Task: estimate the VASP (HSE06 on PBE+U geometries) result for the Be center in Al5Ga31N36.
Answer: level above the valence edge 0.5863 eV, log10 of the hole capture coefficient -4.43 cm³/s, luminescence energy 1.96 eV and radiative electron capture coefficient 0.273 10⁻¹³ cm³/s

Q: What does VASP (HSE06 on PBE+U geometries) give for Ca in a 250 nm thick Ga21In15N36 layer doped to 3 × 10¹⁶ cm⁻³?
A: The level above the valence edge is 0.4753 eV.

Task: estimate the VASP (PBE+U) result for Ga30In6N36 with the C–Ge pair defect.
Answer: level above the valence edge 0.3574 eV, log10 of the hole capture coefficient -6.56 cm³/s, DLTS peak temperature 170 K and luminescence energy 1.95 eV

Q: What does VASP (PBE+U) give for the As center in Ga34In2N36?
A: The level above the valence edge is 0.2097 eV, the barrier to hole capture is 3.69e-05 eV and the log10 of the hole capture coefficient is -6.24 cm³/s.